First-principles data

## tetragonal chromium phosphide (CrP) (I41md), on the lattice of VP
DFT (PBEsol) results
frequency of the lowest Γ-point optical mode (negative values denote imaginary frequencies): 188.4 cm-1

## tetragonal MnFe2Al3 (P4/mmm)
rev-vdW-DF2 results
frequency of the lowest Γ-point optical mode (negative values denote imaginary frequencies): 168.0 cm-1

## tetragonal LaFeGa5 (P4/mmm), on the lattice of ScFeGa5
hybrid DFT (HSE06) results
frequency of the lowest Γ-point optical mode (negative values denote imaginary frequencies): 81.42 cm-1

## LaGe2BiO6 (R-3m)
PET-OMat-S (machine-learned potential) results
frequency of the lowest Γ-point optical mode (negative values denote imaginary frequencies): 62.91 cm-1